Calculations on KAgBiF5 in C2/c with r²SCAN yield a distance to the convex hull of 112 meV/atom, an E_coh of 3.57 eV/atom, a density ρ of 5.03 g/cm3 and a formation energy with SOC of -2.199 eV/atom.